## lead zirconium tin oxide PbZr2SnO6 (R3m)
r2SCANh results
theoretical Eg^dir: 3.62 eV
mass per unit volume: 6.85 g/cm³
energy relative to competing phases: 138 meV/atom

## HBr phase III (Cmc21)
DFT-r2SCAN results
mass per unit volume: 2.82 g/cm³
energy relative to competing phases: -195 meV/atom
E_coh per atom: 2.11 eV per atom
experiment: HBr (cubic, Fm-3m): density = 2.78 g/cm³ (100 K)